Simulation summary

According to MACE-MPA-0 (machine-learned potential), MnFe4Ni11 (Cm) has a unit cell volume (Z = 2) of 361.5 Å³.

At the r2SCAN level, hexagonal CaCN2 (P6_3/mmc) shows a unit cell volume of 116.6 Å³ and a number of formula units Z of 2.

At the r2SCAN+rVV10 level, rhombohedral CsIClF (R3m) shows a unit cell volume (hexagonal axes) of 371.9 Å³ and a number of atoms in the cell of 12.

At the r2SCAN level, monoclinic Li4Ti11B6O12 (P2_1/m) shows a unit cell volume of 586.1 Å³ and a number of atoms in the cell of 66.

At the rVV10 level, TaTi2Se6 (C2/m) shows a unit cell volume (Z = 2) of 408.4 Å³ and a volume per atom of 22.69 Å³.

At the PBE level, cubic RhCo (Pm-3m) shows a unit cell volume (2 atoms) of 26.14 Å³.

According to r2SCAN+rVV10, rhombohedral Ga2GeSb (R3m) has a unit cell volume (hexagonal axes, Z = 12) of 1212 Å³.

At the HSE06 level, Co-åkermanite (Ca2CoSi2O7) shows a unit cell volume of 309.1 Å³, a number of formula units Z of 2 and a volume per atom of 12.88 Å³.

At the r2SCAN level, tetragonal AgIO4 (I4_1/a) shows a unit cell volume of 341.0 Å³ and a number of formula units Z of 4.

According to r2SCAN, Pd6Au3Te (P21/m) has a unit cell volume (Z = 2) of 330.0 Å³.

At the PBEsol level, CsZnSiTe3 (C2/m) shows a unit cell volume of 802.6 Å³ and a number of atoms in the cell of 24.

At the r2SCAN level, rhombohedral Mg2NiCu3 (R-3m) shows a unit cell volume (hexagonal axes, Z = 3) of 245.9 Å³ and a volume per atom of 13.66 Å³.

According to r2SCAN+rVV10, trigonal SbTeBr (P3m1) has a unit cell volume (Z = 1) of 99.87 Å³ and a volume per atom of 33.29 Å³.

At the vdW-DF2 level, tetragonal Pt8Cu2ZnHg (I4/mmm) shows a unit cell volume of 407.6 Å³ and a number of formula units Z of 2.

According to r2SCAN+D3(BJ), C20H20F6O4PS12 (P-1) has a unit cell volume of 736.7 Å³, a number of formula units Z of 1 and a volume per atom of 11.69 Å³.

At the HSE06 level, monoclinic In7GaO12 (C2/c) shows a unit cell volume of 1010 Å³, a number of formula units Z of 4 and a volume per atom of 12.62 Å³.

At the r2SCAN level, Ti2Ta2Zn (Fmmm) shows a unit cell volume (20 atoms) of 338.2 Å³ and a volume per atom of 16.91 Å³.

According to PBEsol, rhombohedral TaNb2Co9 (R-3m) has a unit cell volume (hexagonal axes, 36 atoms) of 415.5 Å³.

At the r2SCAN level, orthorhombic NiRhPt2 (Cmmm) shows a unit cell volume of 111.7 Å³ and a number of formula units Z of 2.

At the rev-vdW-DF2 level, MnSSe (P2/m) shows a unit cell volume of 111.0 Å³ and a number of atoms in the cell of 6.

According to r2SCANh, monoclinic RbPb2Cl5 (P2_1/c) has a unit cell volume of 916.2 Å³ and a number of formula units Z of 4.

At the r2SCAN+rVV10 level, ZrCO4 (P-1) shows a unit cell volume of 895.7 Å³ and a number of atoms in the cell of 72.

According to r2SCAN+rVV10, rhombohedral Ge3Te4 (R-3m) has a unit cell volume (hexagonal axes) of 571.2 Å³ and a number of atoms in the cell of 21.

At the r2SCAN level, monoclinic Ti2W2Co3PtSi8 (C2/m) shows a unit cell volume of 431.3 Å³ and a number of atoms in the cell of 32.